YbZn2(PO4)2 in P-1; r²SCAN; hull distance 33 meV/atom; energy of cohesion 5.11 eV atom⁻¹; density of states at the Fermi level 0.31 per eV per atom; Sommerfeld constant without mass enhancement 9.5 mJ/(mol K²); D_calc 4.94 g/cc; ΔEf with SOC -2.452 eV atom⁻¹
Na4Mn3USe8 in R-3m; r²SCAN; hull distance 19 meV/atom; energy of cohesion 3.68 eV atom⁻¹; density of states at the Fermi level 0.14 per eV per atom; Sommerfeld constant without mass enhancement 5.4 mJ/(mol K²); D_calc 5.08 g/cc; ΔEf with SOC -1.208 eV atom⁻¹
Ti2Ni2IrPtAl2 in P-4m2; r²SCAN; hull distance 0.0 meV/atom; energy of cohesion 5.69 eV atom⁻¹; density of states at the Fermi level 0.69 per eV per atom; Sommerfeld constant without mass enhancement 12.96 mJ/(mol K²); D_calc 9.89 g/cc; ΔEf with SOC -0.848 eV atom⁻¹
K2Pu2VS6 in C2/m; r²SCAN+rVV10; hull distance 58 meV/atom; energy of cohesion 4.65 eV atom⁻¹; density of states at the Fermi level 0.29 per eV per atom; Sommerfeld constant without mass enhancement 7.5 mJ/(mol K²); D_calc 4.70 g/cc; ΔEf with SOC -1.695 eV atom⁻¹
UHfTe4 in P2/m; r²SCAN+rVV10; hull distance 80 meV/atom; energy of cohesion 4.72 eV atom⁻¹; density of states at the Fermi level 0.43 per eV per atom; Sommerfeld constant without mass enhancement 6.12 mJ/(mol K²); D_calc 7.57 g/cc; ΔEf with SOC -0.935 eV atom⁻¹
La8Ag2Al in C2/m; r²SCAN; hull distance 24 meV/atom; energy of cohesion 3.88 eV atom⁻¹; density of states at the Fermi level 0.82 per eV per atom; Sommerfeld constant without mass enhancement 21.2 mJ/(mol K²); D_calc 6.39 g/cc
La3Cu11 in Immm; r²SCAN; hull distance 22 meV/atom; energy of cohesion 4.03 eV atom⁻¹; density of states at the Fermi level 0.39 per eV per atom; Sommerfeld constant without mass enhancement 12.7 mJ/(mol K²); D_calc 7.86 g/cc
TaRh2Au in P4/mmm; r²SCAN; hull distance 36 meV/atom; energy of cohesion 6.00 eV atom⁻¹; density of states at the Fermi level 0.12 per eV per atom; Sommerfeld constant without mass enhancement 1.12 mJ/(mol K²); D_calc 15.88 g/cc; ΔEf with SOC -0.463 eV atom⁻¹
Sc6Pt5Ge in P2/m; r²SCAN; hull distance 56 meV/atom; energy of cohesion 5.91 eV atom⁻¹; density of states at the Fermi level 0.49 per eV per atom; Sommerfeld constant without mass enhancement 13.8 mJ/(mol K²); D_calc 10.2 g/cc; ΔEf with SOC -1.182 eV atom⁻¹
Sr4Ag3Ge in Pmm2; r²SCAN; hull distance 59 meV/atom; energy of cohesion 2.82 eV atom⁻¹; density of states at the Fermi level 0.64 per eV per atom; Sommerfeld constant without mass enhancement 12.00 mJ/(mol K²); D_calc 4.97 g/cc
Fe2Pd2Pt5 in C2/m; r²SCAN; hull distance 59 meV/atom; energy of cohesion 5.30 eV atom⁻¹; density of states at the Fermi level 0.65 per eV per atom; Sommerfeld constant without mass enhancement 13.77 mJ/(mol K²); D_calc 16.32 g/cc; ΔEf with SOC -0.181 eV atom⁻¹
Hf4NiIr3 in I4/mmm; r²SCAN; hull distance 75 meV/atom; energy of cohesion 7.28 eV atom⁻¹; density of states at the Fermi level 0.74 per eV per atom; Sommerfeld constant without mass enhancement 13.92 mJ/(mol K²); D_calc 16.26 g/cc; ΔEf with SOC -0.847 eV atom⁻¹